First-principles data

formula	symmetry	method	result
Al2Se3	Imm2, No. 44	r2SCAN	volume of the conventional unit cell 253.6 Å³; number of formula units Z 2
Ga3AlAsN3	Pm, No. 6	MACE-MPA-0 (machine-learned potential)	unit cell volume (Z = 1) 112.5 Å³
Y3Pt2Cd4	C2/m, No. 12	r2SCAN	conventional cell volume 414.4 Å³; number of atoms in the cell 18
ZrTiO4	Pmmn	r2SCAN	unit cell volume (12 atoms) 127.0 Å³
MnNbBr6	P312, No. 149	r²SCAN+U+rVV10	cell volume V 232.6 Å³; number of formula units Z 1
ZrCrRh2	Pmmm, No. 47	PBEsol	volume of the conventional unit cell 60.64 Å³; number of atoms in the cell 4
BaMgTe2	P4/mmm, No. 123	LDA	unit cell volume (4 atoms) 138.0 Å³
Al2AsSb	R3m	PET-OMat-S (machine-learned potential)	volume of the unit cell (hexagonal axes) 321.7 Å³; number of atoms in the cell 12; volume per atom 26.81 Å³
Mn6IrCoN2	Fm-3m, No. 225	PBE	volume of the unit cell 424.5 Å³; number of atoms in the cell 40
CrB-type ScSi	Cmcm, No. 63	PBEsol	volume of the unit cell 141.1 Å³; number of formula units Z 4
AgAlGeO4	I-4, No. 82	PBEsol	volume of the conventional unit cell (Z = 6) 595.3 Å³
AlB2N2P	P3m1, No. 156	LDA	cell volume V 55.67 Å³; number of atoms in the cell 6
CaCd15Be8O24	P1, No. 1	r²SCANh	unit cell volume (Z = 1) 575.5 Å³
Ta2Co	I4/mcm, No. 140	LDA	unit cell volume 176.3 Å³; number of formula units Z 4
ZrHfSnSe6	P3m1, No. 156	r²SCAN+rVV10	unit cell volume (9 atoms) 232.1 Å³
CdI2-type VCl2	P-3m1, No. 164	rVV10	cell volume V (3 atoms) 62.97 Å³; volume per atom 20.99 Å³